When the (001) face of TbMnSi (space group P4/nmm) (terminated by Tb over Si) is calculated with r²SCAN, the perpendicular relaxation of the outermost terbium atoms away from the slab's central plane is -0.18 Å. When the (100) face of HfGeS (space group P4/nmm) (terminated by HfGeS over HfGeS) is calculated with r²SCAN, the perpendicular relaxation of the outermost hafnium atoms away from the slab's central plane is -0.40 Å, the perpendicular relaxation of the outermost germanium atoms away from the slab's central plane is 0.24 Å and the perpendicular relaxation of the outermost sulfur atoms away from the slab's central plane is 0.03 Å.